* rhombohedral BaZn₃V₂O₈(OH)₂ in R-3m, Al substitutional on Zn: DD-RSH-CAM (remark: further charges may be stable; By its imaginary polar vibration the perfect crystal would distort at 0 K, and these numbers are for the undistorted form) E(0/+) - E_VBM 3.92 eV, donor ionization energy (0/+) 2.75 eV